{"formula": "AlInN2 (110) [wurtzite (10-10)] covered by ZrTe2 (0001)", "xc": "r2SCAN+rVV10", "remark": "this method failed a lab check: work of separation", "work of separation per unit area [J m⁻²]": 0.55}
{"formula": "amorphous In2O3–ZnO–SnO2 (44.9 mol% In2O3, 29 mol% ZnO, 26.1 mol% SnO2)", "xc": "r2SCAN+rVV10", "remark": "a learned potential made the glass", "dens. [g cm⁻³]": 6.615, "Young's modulus [GPa]": 102.941, "cation coordination number (mean)": 5.356, "mean bond length [angstrom]": 2.112, "formation energy [eV atom⁻¹]": -1.736}
{"formula": "rhombohedral Ba2Zn2I", "sg": "No. 166", "xc": "r2SCAN+rVV10", "E above hull [meV per atom]": 0.0, "E_coh [eV atom⁻¹]": 2.69, "crystallographic density Dx [g cm⁻³]": 5.14, "E_form (SOC) [eV atom⁻¹]": -0.828}
{"formula": "triclinic C16H13ClO3S", "sg": "No. 2", "xc": "r2SCAN+rVV10", "carbon 2p occupation number per atom": 2.8, "band center ε_2p − E_VBM of occupied C states [eV]": -4.75, "hydrogen 1s occupation number per atom": 0.7, "band center ε_1s − E_VBM of occupied H states [eV]": -5.35, "oxygen 2p occupation number per atom": 4.5, "band center ε_2p − E_VBM of occupied O states [eV]": -4.18}
{"formula": "In2VBr6", "sg": "R3", "xc": "r2SCAN+U+rVV10", "E above hull [meV per atom]": 50, "crystallographic density Dx [g cm⁻³]": 4.13}
{"formula": "tetragonal Ba2PdAl7", "sg": "No. 115", "xc": "r²SCAN", "plasma energy ħω_p [eV]": 3.74, "Fermi-surface rms average of vF [×10⁵ m/s]": 5.07, "product of electrical resistivity ρ and carrier mean free path λ [×10⁻¹⁶ Ω m²]": 19.7, "smallest principal plasma frequency [eV]": 2.96, "largest intraband plasma frequency [eV]": 4.08, "resistivity scaling figure of merit ρλ for the best axis [×10⁻¹⁶ Ω m²]": 16.5}
{"formula": "tetragonal Al2TeS4", "sg": "No. 87", "case": "T/K = 600", "xc": "r²SCAN", "median mean free path of heat-carrying phonons [nm]": 25, "median velocity of the phonons responsible for heat conduction [km/s]": 2.5, "median phonon scattering time for heat-carrying modes [ps]": 10}
{"formula": "tetragonal Ba5Pd2In", "sg": "No. 140", "xc": "r²SCAN", "Js [T]": 0.016, "P(EF) [%]": 2}
{"formula": "Zn2NBr", "sg": "Pna21", "xc": "r²SCAN", "conduction-band effective mass [m_e]": 0.24}
{"formula": "monoclinic TaPNCl7", "sg": "No. 14", "xc": "HSE06", "calculated Eg^dir [eV]": 4.42, "calculated energy gap including spin-orbit interaction [eV]": 4.35, "calculated direct gap Eg,dir with spin-orbit coupling included [eV]": 4.37}
{"formula": "GaS", "sg": "C2/m", "xc": "rev-vdW-DF2", "barrier height for layer gliding [meV/Å²]": 1.47, "interlayer sliding barrier (at the harder gap if there are two) [meV/Å²]": 1.47}
{"formula": "tetragonal Ti3NbMn2", "sg": "No. 123", "xc": "r²SCAN", "Curie point Tc [K]": 485, "magnetic ordering temperature in the mean-field approximation [K]": 672, "Weiss temperature [K]": 672}